BaNi₂As₂O₈ [R3̄, No. 148], temperature: 300, mass of: Ba, mass: 39.1
functional: Boltzmann equation in r²SCAN+U, with Ba's mass set to 39.1
average frequency-normalised phonon broadening at 300 K from Boltzmann transport in r2SCAN+U with a modified mass for one element: 1.91 %
fraction of κL due to wave-like tunneling at 300 K from the r2SCAN+U Boltzmann transport equation with one element's atomic mass altered: 7.11 %
ratio of four-phonon to total scattering for heat-transporting modes at T = 300 K in an r2SCAN+U BTE calculation with the mass of one atomic species altered: 10.5 %
phonon MFP at 50% κL accumulation at 300 K from the r2SCAN+U BTE with the atomic mass of one element modified: 21.5 nm

BaSrNiWO6 [F-43m], temperature: 300, mass of: Sr, mass: 137.3
functional: Boltzmann equation in r²SCAN+U, with Sr's mass set to 137.3
average frequency-normalised phonon broadening at 300 K from Boltzmann transport in r2SCAN+U with a modified mass for one element: 4.19 %
fraction of κL due to wave-like tunneling at 300 K from the r2SCAN+U Boltzmann transport equation with one element's atomic mass altered: 18.85 %
ratio of four-phonon to total scattering for heat-transporting modes at T = 300 K in an r2SCAN+U BTE calculation with the mass of one atomic species altered: 30.8 %
phonon MFP at 50% κL accumulation at 300 K from the r2SCAN+U BTE with the atomic mass of one element modified: 2.0 nm

Sr3ScCrO6 [R-3c], temperature: 300, mass of: Cr, mass: 192.0
functional: Boltzmann equation in r²SCAN+U, with Cr's mass set to 192
average frequency-normalised phonon broadening at 300 K from Boltzmann transport in r2SCAN+U with a modified mass for one element: 1.62 %
fraction of κL due to wave-like tunneling at 300 K from the r2SCAN+U Boltzmann transport equation with one element's atomic mass altered: 6.44 %
ratio of four-phonon to total scattering for heat-transporting modes at T = 300 K in an r2SCAN+U BTE calculation with the mass of one atomic species altered: 4.2 %
phonon MFP at 50% κL accumulation at 300 K from the r2SCAN+U BTE with the atomic mass of one element modified: 32.0 nm